Calculated properties

* TiC(100) (Fm3̄m) deposited on SiO₂(001) (P4₃2₁2): r2SCAN+rVV10 with HSE06 band edges (remark: this method failed a lab check: a barrier's change between two metals on one substrate) electron injection barrier 4.21 eV, hole injection barrier 3.38 eV
* VIr in contact with β-Ga₂O₃(010): r2SCAN with HSE06 band edges (remark: this method failed its lab check) electron injection barrier 0.31 eV, hole injection barrier 3.88 eV